Simulation summary

Formula & Symmetry & Theory & Remark & Result \\
\hline
SiGe$_{7}$ & R3 & Tersoff (force field) & - & cell volume V (hexagonal axes) 494.9 Å³; number of formula units Z 3 \\
Sr$_{6}$Al$_{2}$Sn & Immm & r2SCAN meta-GGA & - & cell volume V 1415 Å³; number of formula units Z 4 \\
ThSnO$_{4}$ & P2/c & HSE06+D3 & - & cell volume V (12 atoms) 159.4 Å³ \\
Zn$_{2}$TeSe & R3m & r²SCAN+rVV10 & - & cell volume V (hexagonal axes, 12 atoms) 303.0 Å³; volume per atom 25.25 Å³ \\
Sr$_{2}$CuPdCl$_{8}$ & Fmmm & HSEsol & not the ground state & cell volume V 1172 Å³; number of formula units Z 4 \\
Au$_{2}$Cu & P$\bar{6}$2m & EAM (force field) & - & cell volume V 133.1 Å³; number of formula units Z 3 \\
Nb$_{3}$Rh & Fm$\bar{3}$m & DFT (PBEsol) & - & cell volume V (16 atoms) 260.7 Å³; volume per atom 16.30 Å³ \\
Rb$_{4}$Ca$_{3}$CdCl$_{12}$ & Im$\bar{3}$m & SevenNet-l3i5+D3(BJ) (machine-learned potential) & - & cell volume V (40 atoms) 1206 Å³; volume per atom 30.14 Å³ \\